We ran r2SCAN+rVV10 on palladium tin sulfide (PdSnS₄) (No. 10) and found that its electron effective mass m* (in-plane) is 0.40 m_0, its m*_DOS (electrons) is 1.1 m_0, its NC (300 K) is 2.8e+19 cm⁻³, its energy difference between the first and second conduction bands is 1.23 eV, its hole mass is 1.1 m_0 and its hole effective mass parallel to the layers is 2.7 m_0.
When cesium hafnium chloride (CsHfCl₁₄) (No. 1) is calculated with r2SCAN+rVV10, the electron effective mass m* (in-plane) is 48 m_0, the m*_DOS (electrons) is 13 m_0, the NC (300 K) is 1.1e+21 cm⁻³, the energy distance to the next-lowest conduction band with the same spin orientation is 2.35 eV, the separation between the spin-up and spin-down conduction band minima is 2.29 eV and the hole mass is 15 m_0.
We ran r2SCAN+U+rVV10 on calcium manganese bromide (CaMn₅Br₁₂) (No. 12) and found that its electron effective mass m* (in-plane) is 1.1 m_0, its m*_DOS (electrons) is 3.7 m_0, its NC (300 K) is 1.8e+20 cm⁻³, its energy distance to the next-lowest conduction band with the same spin orientation is 0.00 eV, its separation between the spin-up and spin-down conduction band minima is 0.12 eV and its hole mass is 2.7 m_0.
We ran r2SCAN+rVV10 on UB₂O₆ (No. 15) and found that its electron effective mass m* (in-plane) is 20 m_0, its m*_DOS (electrons) is 35 m_0, its NC (300 K) is 5.2e+21 cm⁻³, its energy difference between the first and second conduction bands is 0.00 eV, its hole mass is 5.9 m_0 and its hole effective mass parallel to the layers is 6.0 m_0.
We ran r2SCAN+rVV10 on TbTmS₂Br₂ (No. 25) and found that its electron effective mass m* (in-plane) is 0.76 m_0, its m*_DOS (electrons) is 0.95 m_0, its NC (300 K) is 2.3e+19 cm⁻³, its energy difference between the first and second conduction bands is 0.19 eV, its hole mass is 0.57 m_0 and its hole effective mass parallel to the layers is 0.38 m_0.
When platinum titanium fluoride (PtTiF₆) (No. 12) is calculated with r2SCAN+rVV10, the electron effective mass m* (in-plane) is 1.6 m_0, the m*_DOS (electrons) is 6.2 m_0, the NC (300 K) is 3.8e+20 cm⁻³, the energy difference between the first and second conduction bands is 0.35 eV, the hole mass is 8.7 m_0 and the hole effective mass parallel to the layers is 17 m_0.
We ran r2SCAN+rVV10 on CuHP₂O₆ (No. 15) and found that its electron effective mass m* (in-plane) is 0.74 m_0, its m*_DOS (electrons) is 0.85 m_0, its NC (300 K) is 2e+19 cm⁻³, its energy difference between the first and second conduction bands is 2.20 eV, its hole mass is 8.3 m_0 and its hole effective mass parallel to the layers is 7.8 m_0.